Computed values

Ba<sub>4</sub>SrTe<sub>5</sub> in R-3m was studied in r2SCAN meta-GGA, where its cell volume V (hexagonal axes, 30 atoms) equals 1282 Å³ and its volume per atom equals 42.73 Å³.
Lu<sub>3</sub>NbO<sub>7</sub> in Cmcm was studied in SevenNet-0 (machine-learned potential), where its unit cell volume (Z = 4) equals 556.6 Å³.